Calculated properties

Crystal & Symmetry & Theory & Result \\
\hline
Ga2AsSb & P3m1 & PET-MAD-S 1.6 (machine-learned potential) & volume of the conventional unit cell 103.4 Å³; number of formula units Z 1 \\
HNa & F$\bar{4}$3m & r²SCAN & volume of the conventional unit cell 139.9 Å³; number of atoms in the cell 8 \\
BiKNb$_{2}$O$_{6}$ & P4/mmm & GGA-PBE & volume of the conventional unit cell 132.9 Å³; number of atoms in the cell 10 \\
Cs$_{2}$Hg$_{3}$S$_{8}$Sn$_{2}$ & P$\bar{1}$ & HISS+SOC & volume of the conventional unit cell 464.6 Å³; number of atoms in the cell 15 \\
OsSSb & P2$_{1}$/c & r2SCAN+rVV10 & volume of the conventional unit cell (Z = 4) 222.4 Å³ \\
NSc$_{6}$Sn$_{2}$ & Fm$\bar{3}$m & r²SCAN & volume of the conventional unit cell (36 atoms) 722.5 Å³; volume per atom 20.07 Å³ \\
AgAu$_{5}$Pt$_{2}$ & I4/mmm & GGA-PBEsol & volume of the conventional unit cell (Z = 2) 262.4 Å³ \\
HfSi2C3 & P63mc & PET-MAD-S 1.6 (machine-learned potential) & volume of the conventional unit cell 145.8 Å³; number of formula units Z 2 \\
ordered Hf$_{0.75}$Zr$_{0.25}$Se$_{2}$ & C2/m & SevenNet-0+D3(BJ) (machine-learned potential) & volume of the conventional unit cell (24 atoms) 579.6 Å³; volume per atom 24.15 Å³ \\
BBePS & R3m & HSE & volume of the conventional unit cell (hexagonal axes, Z = 3) 155.2 Å³ \\
LaMoO$_{3}$ & Cmcm & r2SCAN+U & volume of the conventional unit cell (20 atoms) 265.4 Å³ \\
MoGaB & Cmcm & r²SCAN & volume of the conventional unit cell (12 atoms) 139.3 Å³ \\
Cu2Mo4O13 & P-1 & r²SCAN & volume of the conventional unit cell 280.1 Å³; number of formula units Z 1 \\
ILiO$_{3}$ & P6$_{3}$ & HSE06+D3 & volume of the conventional unit cell (10 atoms) 125.9 Å³ \\
Co$_{5}$Pd & P$\bar{3}$m1 & MACE-MPA-0 (machine-learned potential) & volume of the conventional unit cell 141.7 Å³; number of formula units Z 2; volume per atom 11.81 Å³ \\
anticotunnite Cs$_{2}$Se & - & vdW-DF-cx & volume of the conventional unit cell 508.2 Å³; number of atoms in the cell 12 \\
AuI$_{4}$Tl & C2/m & r2SCAN+rVV10 & volume of the conventional unit cell (12 atoms) 470.1 Å³ \\
AsO$_{3}$Pb & Fm$\bar{3}$m & AM05 & volume of the conventional unit cell 495.9 Å³; number of atoms in the cell 40 \\
AlInN$_{4}$Y$_{2}$ & Pmm2 & revPBE & volume of the conventional unit cell 104.8 Å³; number of formula units Z 1 \\
N$_{2}$W & R$\bar{3}$m & LDA & volume of the conventional unit cell (hexagonal axes, 9 atoms) 85.73 Å³; volume per atom 9.526 Å³ \\
MgNi$_{4}$O$_{8}$ & R$\bar{3}$m & r2SCAN+U & volume of the conventional unit cell (hexagonal axes, 39 atoms) 400.9 Å³ \\
Sc2CuN & P4/nmm & r²SCAN & volume of the conventional unit cell 226.2 Å³; number of atoms in the cell 16 \\
SrScPt2Ga2 & P-3m1 & r²SCAN & volume of the conventional unit cell 124.0 Å³; number of formula units Z 1; volume per atom 20.66 Å³ \\
F$_{4}$Ge$_{3}$SiSr$_{4}$ & Pm & PET-MAD-S 1.6+D3(BJ) (machine-learned potential) & volume of the conventional unit cell 243.7 Å³; number of formula units Z 1; volume per atom 20.31 Å³ \\